Simulation summary

r2SCAN run on CaZn6Ge2 (calcium zinc germanide) (P4/mmm, No. 123) finished: interband ε2 (0.5 eV) = 34, interband ε2 (0.75 eV) = 24, interband ε2 (1 eV) = 27, interband ε2 (1.25 eV) = 39, interband ε2 (1.5 eV) = 38, interband ε2 (2 eV) = 26
B3PW91 run on Al2CuAgO4 (aluminum copper silver oxide) (P-6m2, No. 187) finished: computed band gap = 2.80 eV
r2SCAN+rVV10 run on Sr2CaS3 (strontium calcium sulfide) (Immm, No. 71), at 300 K finished: cubic forces at classical thermal displacements percent of harmonic = 17, four phonon percent of heat carrying phonons scattering = 8, tunnelling percent of conductivity = 1
r2SCAN+rVV10 with HSE06 band edges run on BaMg2Sb2 (barium magnesium antimonide) (P-3m1, No. 164), interstitial barium (remark: further charges may be stable) finished: transition level above valence band (+2/+1) = 1.27 eV, transition level below conduction band (+2/+1) = 0.09 eV, transition level above valence band (+1/0) = 1.34 eV, transition level below conduction band (+1/0) = 0.02 eV
SevenNet-0 (machine-learned potential) run on full-Heusler MnRh2Si finished: lowest optical phonon at the zone centre (negative if imaginary) = 119.6 cm⁻¹
r2SCAN run on defect chalcopyrite CdAl2S4 (I-4), at 300 K finished: cubic forces at classical thermal displacements percent of harmonic = 18, four phonon percent of heat carrying phonons scattering = 8, tunnelling percent of conductivity = 1
PBEsol run on SrB2ZrS3O3 (P1) finished: shear modulus (Hill average) = 28.89 GPa, Young's modulus (Hill average) = 75.08 GPa, Poisson's ratio (Hill average) = 0.299, longitudinal speed of sound in a polycrystal = 5.351 km/s, transverse speed of sound in a polycrystal = 2.863 km/s
r2SCAN + spin-orbit coupling run on Mg2CdZn2Te5 (magnesium cadmium zinc telluride) (I-4m2, No. 119), electrons as charge carriers finished: highest power factor over relaxation time (with a coefficient of at least 100 microvolt per K, 300 K) = 1.5 ×10¹⁰ W/(m K² s), highest power factor over relaxation time (with a coefficient of at least 100 microvolt per K, 600 K) = 4.1 ×10¹⁰ W/(m K² s)
PBEsol run on PtZn3 intermetallic, slab cut parallel to the (100) plane, about 8 Å thick, with Pd for the outermost Pt finished: mean distance to the nearest neighbour = 2.610 Å, height between the outermost atoms = 5.648 Å, distance from a replaced site to the nearest atom of the rest of the film = 2.546 Å
r2SCAN+rVV10 with HSE06 band edges run on beta-gallium selenide (P6_3/mmc, No. 194), hydrogen at an interstitial site, in the growth that favours it most finished: formation energy with Fermi level at valence band top (charge +1) = 1.15 eV, formation energy with Fermi level at valence band top (charge 0) = 2.27 eV, formation energy with Fermi level at valence band top (charge -1) = 2.70 eV
r2SCAN+rVV10 run on Ba2InSbTe5 (Pnma, No. 62) finished: shear modulus = 17.0 GPa, Young's modulus = 43.5 GPa, Poisson ratio = 0.28, density = 5.86 g/cm³, hydrostatic bulk modulus = 32.5 GPa, universal anisotropy index = 0.89; vs experiment: Ba2InSbTe5 (orthorhombic): density = 6 g/cm³ (153 K, calculated from X-ray cell)
r2SCAN+D4 run on Al2S2Se (C2/m, No. 12), free-standing 2D crystal, 1 layer (remark: doubtful) finished: surface electron affinity = 3.15 eV
TASK run on MgCdBe2Te4 (magnesium cadmium beryllium telluride) (P3m1, No. 156) finished: hole mass (harmonic mean over directions) = 0.409 m_e
the study of a defect in HSE06 (with r2SCAN+rVV10's lattice and size correction) run on LiCuCdSiSe4 (I-4, No. 82), vacant selenium site finished: defect's donor level by HSE06, below the conduction-band bottom = 1.53 eV, defect's acceptor level by HSE06, above the valence-band top = 2.15 eV, distance of the anion vacancy's deepest level from a band edge, by HSE06 = 0.65 eV
GAM run on Pb2CdSn3S6 (lead cadmium tin sulfide) (C2/m, No. 12) (remark: doubtful) finished: mean electron mass = 0.22 m_e
r2SCAN+rVV10 run on boron nitride (P-6m2, No. 187) finished: energy above hull = 0.0 meV/atom, cohesive energy = 6.96 eV/atom, density = 2.34 g/cm³; vs experiment: BN (phase not stated): cohesive energy = 308.48 kcal/mol, or 6.6885 eV per atom (single crystal, atomization enthalpy at 298.15 K), density = 2.27 g/cm³ (theoretical full density, non-cubic form)
r2SCAN run on Ag7S2ClF2 (Imm2) finished: distance to the next valence band = 0.01 eV
r2SCAN+rVV10 run on C14H16Cl2GaNP2S2 (P-1, No. 2) finished: energy above hull = 105 meV/atom, cohesive energy = 4.66 eV/atom, density = 1.65 g/cm³
r2SCAN run on Nb6RuZn intermetallic (Pm-3, No. 200) finished: energy of formation = -0.17 eV/atom
r2SCAN run on B33 HfNi finished: field gradient Vzz (Hf) = -4.43 ×10²¹ V/m², field gradient's asymmetry (Hf) = 0.72, quadrupole coupling size (Hf) = 361 MHz, highest NQR line (Hf) = 73.2 MHz, field gradient Vzz (Ni) = 5.16 ×10²¹ V/m², field gradient's asymmetry (Ni) = 0.41
r2SCAN with HSE06 band edges run on film of crystalline MoC on ZrO2, interfacial oxygen 7 nm⁻² (remark: a learned potential made the glass; doubtful) finished: hole barrier = 3.417 eV
r2SCAN+U run on Na4CoTeO6 (P2/c, No. 13) finished: magnetisation = 0.25 T
r2SCAN with HSE06's shift run on amorphous B40Si40Al20 oxide (remark: a learned potential made the glass) finished: computed Tauc gap = 7.42 eV, refractive index at 633 nm = 1.469
r2SCAN run on Li2InRhO4 (lithium indium rhodium oxide) (P2/m, No. 10) finished: volume = 10.1 Å³/atom
r2SCAN run on Y5Sn3Se (yttrium tin selenide) (P6_3/mcm, No. 193) finished: states at the Fermi level per eV per atom of its element (Y 4d) = 0.82, states at the Fermi level per eV per atom of its element (Sn 5s) = 0.006, states at the Fermi level per eV per atom of its element (Sn 5p) = 0.064, states at the Fermi level per eV per atom of its element (Se 4p) = 0.050
r2SCAN + spin-orbit coupling run on Mg3HgO4 (magnesium mercury oxide) (Cmmm, No. 65), p-type conduction (remark: The undoped crystal's own electrons and holes change the coefficient by 10 μV/K or more up to 10¹⁸ per cm³ at 900 K, and the second set's often at heavier doping and lower temperature too. Those values hang on the gap, and on giving electrons and holes the same relaxation time. r2SCAN usually makes a gap too narrow. HSE06 gives these bands a gap of 2.09 eV) finished: highest power factor over relaxation time (300 K) = 16 ×10¹⁰ W/(m K² s), highest power factor over relaxation time (600 K) = 33 ×10¹⁰ W/(m K² s), highest power factor over relaxation time (900 K) = 58 ×10¹⁰ W/(m K² s)
r2SCAN + spin-orbit coupling run on BeZnGe2As4 (I-4, No. 82) finished: valence split off energy = 0.31 eV, valence spin splitting = 0.00 meV, valence spin splitting coefficient α = 0.06 eV Å, conduction spin splitting = 1 meV, conduction spin splitting coefficient α = 0.10 eV Å
r2SCAN run on BaLa3In2 intermetallic (Pm, No. 6) finished: nearest neighbours (La–In) = 3.21 Å, nearest neighbours (La–La) = 3.42 Å, nearest neighbours (Ba–In) = 3.58 Å
HISS run on Ag4Al3 (Immm) finished: volume = 16.6 Å³/atom
r2SCAN run on Cs3As2F9 (P-3m1, No. 164) (remark: has imaginary modes; without LO-TO splitting) finished: top optical phonon = 550 cm-1
r2SCAN+rVV10 run on rhombohedral InSe (0001)/Zn3Mo2O9 (001) junction finished: work of separation = 0.339 J/m², shortest distance across = 2.81 Å, interface dipole = -0.617 eV
r2SCAN run on Ti5Co4Ni intermetallic (P4/mmm, No. 123) finished: electrons per atom (filled shells, Ti 3d) = 2.9, band centre from the Fermi level (filled shells, Ti 3d) = -2.36 eV, electrons per atom (filled shells, Co 3d) = 7.8, band centre from the Fermi level (filled shells, Co 3d) = -2.69 eV, electrons per atom (filled shells, Ni 3d) = 8.8, band centre from the Fermi level (filled shells, Ni 3d) = -2.58 eV